{"formula": "K₂ZnSiTe₄", "sg": "I4̄2m, #121", "xc": "r2SCAN, harmonic, at constant volume", "harmonic heat capacity at 298 K by r2SCAN [J/(mol K)]": 191.2}
{"formula": "CaAl2Si2-type BaMg2As2", "sg": "P-3m1", "xc": "r2SCAN, harmonic, at constant volume", "harmonic heat capacity at 298 K by r2SCAN [J/(mol K)]": 117.5}
{"formula": "Sc₆Se₅", "sg": "C2/m, #12", "xc": "r2SCAN+rVV10, harmonic, at constant volume", "harmonic heat capacity at 298 K by r2SCAN [J/(mol K)]": 257}
{"formula": "Ta3Ni2", "sg": "I4/mmm", "xc": "r2SCAN, harmonic, at constant volume", "harmonic heat capacity at 298 K by r2SCAN [J/(mol K)]": 119.0}
{"formula": "SnNbS2", "sg": "P63/mmc", "xc": "r2SCAN, harmonic, at constant volume", "harmonic heat capacity at 298 K by r2SCAN [J/(mol K)]": 89.2}
{"formula": "Cs₂Ca₅ClF₁₁", "sg": "Cmmm, #65", "xc": "r2SCAN, harmonic, at constant volume", "harmonic heat capacity at 298 K by r2SCAN [J/(mol K)]": 426}
{"formula": "Rb2HfSi3O9", "sg": "P63/m", "xc": "r2SCAN, harmonic, at constant volume", "harmonic heat capacity at 298 K by r2SCAN [J/(mol K)]": 258}
{"formula": "Ga2AlAsSe3", "sg": "P1", "case": "element: Se", "xc": "r2SCAN, harmonic, at constant volume", "harmonic heat capacity at 298 K by r2SCAN [J/(mol K)]": 161.7}